DFT results

We ran PET-OMat-S (machine-learned potential) on tetragonal Ti2PtAu (P4/mmm, tetragonal) and found that its cell volume V (4 atoms) is 64.89 Å³ and its volume per atom is 16.22 Å³. When hexagonal HfWN2 (P-6m2, hexagonal) is calculated with PBE, the unit cell volume (4 atoms) is 44.38 Å³. When trigonal Li2TeCl6 (P-31m, trigonal) is calculated with r²SCAN+D3(BJ)-ATM, the unit cell volume is 209.7 Å³ and the number of atoms in the cell is 9. We ran r²SCAN+rVV10 on orthorhombic TaSeF3 (Imm2, orthorhombic) and found that its conventional cell volume (Z = 2) is 195.3 Å³ and its volume per atom is 19.53 Å³. When CdZn3SeTe3 (R3m) is calculated with PET-OMAD-S (machine-learned potential), the unit cell volume (hexagonal axes) is 672.4 Å³ and the number of formula units Z is 3. We ran r2SCAN on orthorhombic MnCoCuNi (Pmmm, orthorhombic) (remark: doubtful) and found that its volume of the conventional unit cell (Z = 1) is 46.85 Å³. When MgSb4O8 (P-1) is calculated with HSE06, the volume of the conventional unit cell (Z = 1) is 188.5 Å³. When cubic Rb2ReCl6 (Fm-3m, cubic) is calculated with r2SCAN, the volume of the unit cell (36 atoms) is 1007 Å³. We ran r²SCAN+rVV10 on tetragonal C7H5FN3S4 (P-42_1m, tetragonal) and found that its unit cell volume (Z = 4) is 970.4 Å³. When orthorhombic V5Os (Cmmm, orthorhombic) is calculated with PBEsol, the conventional cell volume is 155.6 Å³, the number of formula units Z is 2 and the volume per atom is 12.96 Å³. When rhombohedral Rh2NiAl4 (R-3m, rhombohedral) is calculated with PET-OMat-S (machine-learned potential), the unit-cell volume (hexagonal axes, 21 atoms) is 303.0 Å³ and the volume per atom is 14.43 Å³. When rock-salt LaN (Fm-3m, cubic) is calculated with r2SCAN, the unit-cell volume is 148.9 Å³ and the number of atoms in the cell is 8. We ran LDA on orthorhombic WNb3Te8 (Imm2, orthorhombic) and found that its conventional cell volume (Z = 2) is 608.7 Å³. We ran PBEsol on tetragonal ZrAl2Si (I4/mmm, tetragonal) and found that its volume of the conventional unit cell (8 atoms) is 131.7 Å³ and its volume per atom is 16.46 Å³. When rhombohedral W4Ta (R-3m, rhombohedral) is calculated with rev-vdW-DF2, the unit-cell volume (hexagonal axes, 15 atoms) is 243.7 Å³. We ran PBEsol on trigonal In2CrO6 (P-31m, trigonal) and found that its unit-cell volume is 100.5 Å³ and its number of formula units Z is 1. We ran r²SCAN+U on monoclinic KLuCu3Ni3(P2O7)4 (P2, monoclinic) and found that its volume of the unit cell (Z = 1) is 490.6 Å³. We ran r2SCAN on monoclinic Ta2NbCN2 (Pm, monoclinic) and found that its unit cell volume is 70.03 Å³, its number of atoms in the cell is 6 and its volume per atom is 11.67 Å³. When TaCrW2C3 (R3m) is calculated with PET-MAD-S 1.6 (machine-learned potential), the cell volume V (hexagonal axes) is 229.6 Å³ and the number of formula units Z is 3. When cubic Sc3SnGe (Pm-3m, cubic) is calculated with PBEsol, the volume of the conventional unit cell is 121.9 Å³, the number of formula units Z is 1 and the volume per atom is 24.38 Å³. When 2H-MoSe2 is calculated with HSEsol, the unit cell volume (Z = 2) is 121.8 Å³. We ran PET-OMat-S (machine-learned potential) on monoclinic Zn4TaNbN6 (C2, monoclinic) and found that its unit cell volume is 307.3 Å³ and its number of formula units Z is 2. When rhombohedral La4Zr2SiO12 (R-3, rhombohedral) is calculated with MACE-MPA-0 (machine-learned potential), the unit cell volume (hexagonal axes) is 740.4 Å³, the number of formula units Z is 3 and the volume per atom is 12.99 Å³. We ran r²SCAN+rVV10 on monoclinic Y8C3I9 (C2/m, monoclinic) and found that its volume of the conventional unit cell is 1166 Å³ and its number of atoms in the cell is 40.